Simulation summary

compound	method	spin magnetic moment of Ti [Bohr magnetons]	spin magnetic moment of Co [Bohr magnetons]
half-Heusler TiCoSn	HSEsol	0.15	1.72